Simulation summary

ZrCuTlS3 in Cmcm, hole transport / r²SCAN+SOC (remark: The undoped crystal's own electrons and holes change the coefficient by 10 μV/K or more up to 10¹⁹ per cm³ at 900 K, and the second set's often at heavier doping and lower temperature too. Those values hang on the gap, and on giving electrons and holes the same relaxation time. r2SCAN usually makes a gap too narrow) / thermopower at 900 K for a doping level of 1e+18 cm⁻³ 232 μV K⁻¹ / thermopower at 900 K for a doping level of 1e+19 cm⁻³ 450 μV K⁻¹ / thermopower at 900 K for a doping level of 1e+20 cm⁻³ 270 μV K⁻¹ / thermopower at 900 K for a doping level of 1e+21 cm⁻³ 114 μV K⁻¹
Ca2AuGe2Si in Fmmm / r²SCAN / Ge-site V_zz 4.66 ×10²¹ V/m² / absolute value of the nuclear quadrupole coupling constant of germanium 22.1 MHz / highest pure quadrupole resonance frequency of germanium 3.67 MHz / Si-site V_zz 1.95 ×10²¹ V/m²